In2S (P31m), holes by HSE06 + spin-orbit coupling → Seebeck coefficient S at T = 300 K and doping concentration 1e+18 cm⁻³ 63 uV/K, Seebeck coefficient S at T = 300 K and doping concentration 1e+19 cm⁻³ 63 uV/K, Seebeck coefficient S at T = 300 K and doping concentration 1e+20 cm⁻³ 61 uV/K, Seebeck coefficient S at T = 300 K and doping concentration 1e+21 cm⁻³ 26 uV/K
tripotassium arsenide (K3As) (P63/mmc, No. 194), electron transport by r2SCAN + spin-orbit coupling (remark: The undoped crystal's own electrons and holes change the coefficient by 10 μV/K or more up to 10¹⁸ per cm³ at 600 K and up to 10¹⁹ at 900 K, and the second set's often at heavier doping and lower temperature too. Those values hang on the gap, and on giving electrons and holes the same relaxation time. r2SCAN usually makes a gap too narrow. HSE06 gives these bands a gap of 0.71 eV) → Seebeck coefficient S at T = 300 K and doping concentration 1e+18 cm⁻³ -265 uV/K, Seebeck coefficient S at T = 300 K and doping concentration 1e+19 cm⁻³ -104 uV/K, Seebeck coefficient S at T = 300 K and doping concentration 1e+20 cm⁻³ -31 uV/K
KTbGeS4 (P21, No. 4), free holes by HSE06 hybrid DFT → Seebeck coefficient S at T = 300 K and doping concentration 1e+18 cm⁻³ 566 uV/K, Seebeck coefficient S at T = 300 K and doping concentration 1e+19 cm⁻³ 368 uV/K, Seebeck coefficient S at T = 300 K and doping concentration 1e+20 cm⁻³ 179 uV/K, Seebeck coefficient S at T = 300 K and doping concentration 1e+21 cm⁻³ 36 uV/K
Ba3MgGe2 (Ibam, No. 72), free holes by HSE06 + spin-orbit coupling → Seebeck coefficient S at T = 300 K and doping concentration 1e+18 cm⁻³ 552 uV/K, Seebeck coefficient S at T = 300 K and doping concentration 1e+19 cm⁻³ 364 uV/K, Seebeck coefficient S at T = 300 K and doping concentration 1e+20 cm⁻³ 212 uV/K, Seebeck coefficient S at T = 300 K and doping concentration 1e+21 cm⁻³ 66 uV/K
CuHgInTe3 (Cm), holes by HSE06 + spin-orbit coupling → Seebeck coefficient S at T = 300 K and doping concentration 1e+18 cm⁻³ 389 uV/K, Seebeck coefficient S at T = 300 K and doping concentration 1e+19 cm⁻³ 209 uV/K, Seebeck coefficient S at T = 300 K and doping concentration 1e+20 cm⁻³ 86 uV/K, Seebeck coefficient S at T = 300 K and doping concentration 1e+21 cm⁻³ 31 uV/K
Rb3ScCl6 (Fm-3m, No. 225), free holes by HSE06 + spin-orbit coupling → Seebeck coefficient S at T = 300 K and doping concentration 1e+18 cm⁻³ 750 uV/K, Seebeck coefficient S at T = 300 K and doping concentration 1e+19 cm⁻³ 551 uV/K, Seebeck coefficient S at T = 300 K and doping concentration 1e+20 cm⁻³ 354 uV/K, Seebeck coefficient S at T = 300 K and doping concentration 1e+21 cm⁻³ 157 uV/K